Calculated properties

PbHg₂Se₂ in C2/m, monoclinic; r2SCAN+rVV10; volume of the unit cell (Z = 2) 281.1 Å³; volume per atom 28.11 Å³
PbSiCSn in C2, monoclinic; PBEsol (remark: doubtful: it relaxed to a cell whose proportions differ from the given one's by over 8%); unit cell volume 332.5 Å³; number of formula units Z 4; volume per atom 20.78 Å³
NaCl-type LiH; PBE; volume of the unit cell (8 atoms) 63.88 Å³
nine-layer rhombohedral BaRuO₃; r2SCAN+rVV10; unit cell volume (hexagonal axes, Z = 9) 612.9 Å³
KTl₂SrBr₅ in Cmc2₁, orthorhombic; r2SCAN+rVV10; unit-cell volume (Z = 4) 1323 Å³
Ba₂CaTa₃O₉ in P3̄m1, trigonal; SevenNet-l3i5 (machine-learned potential); volume of the conventional unit cell 206.3 Å³; number of formula units Z 1
marcasite-type RuSb2 in Pnnm; r2SCAN+D3; unit cell volume 127.0 Å³; number of atoms in the cell 6; volume per atom 21.16 Å³
V₄B₂SnGe in P6̄m2, hexagonal; r²SCAN; unit cell volume 104.4 Å³; number of atoms in the cell 8; volume per atom 13.05 Å³
perovskite BaSnO₃; PET-OMat-S (machine-learned potential); volume of the conventional unit cell 73.51 Å³; number of atoms in the cell 5
trigonal Te in P3₁21, trigonal; r2SCAN+D3(BJ); volume of the unit cell (3 atoms) 102.4 Å³
NaCu₂SiS₂F₃ in P2, monoclinic; HSE06; unit-cell volume 334.6 Å³; number of atoms in the cell 18; volume per atom 18.59 Å³
LaGaSi in P6̄m2, hexagonal; revTPSS; conventional cell volume (Z = 1) 65.29 Å³
Hg2Zn8S2Te7Se in C2; r²SCAN; unit cell volume 1090 Å³; number of formula units Z 2; volume per atom 27.26 Å³
Ti₂Au₃In₃ in Amm2, orthorhombic; PBE; unit cell volume 308.4 Å³; number of atoms in the cell 16
SnGeTe in P2₁/m, monoclinic; optB88-vdW; unit cell volume 200.9 Å³; number of atoms in the cell 6; volume per atom 33.49 Å³
delafossite CuGaO₂; LDA; conventional cell volume (hexagonal axes, 12 atoms) 127.3 Å³
Hg₅Se₄Te in I4̄m2, tetragonal; r²SCAN; volume of the conventional unit cell 616.5 Å³; number of atoms in the cell 20
SnSi₂CGe₂ in I4̄m2, tetragonal; r²SCAN; unit cell volume (12 atoms) 228.9 Å³; volume per atom 19.08 Å³
Y₁₁MnGa₂₀O₄₈ in C2, monoclinic; r2SCANh; unit cell volume (Z = 2) 1835 Å³; volume per atom 11.47 Å³
Pt₂Cu₃ in R3̄m, rhombohedral; PBEsol; cell volume (hexagonal axes) 196.4 Å³; number of formula units Z 3
CsCl-type RbBr in Pm3̄m, cubic; revPBE+D3(BJ); volume of the conventional unit cell 71.77 Å³; number of atoms in the cell 2; volume per atom 35.89 Å³
LaPd₂F₁₁ in I4/mcm, tetragonal; r²SCAN; cell volume (Z = 4) 828.2 Å³
Hf₂AlN in R3̄m, rhombohedral; SevenNet-0 (machine-learned potential); volume of the unit cell (hexagonal axes) 191.1 Å³; number of formula units Z 3
Y₃Sc₃IrSi₂ in P6̄2m, hexagonal; r²SCAN; conventional cell volume 203.4 Å³; number of atoms in the cell 9; volume per atom 22.60 Å³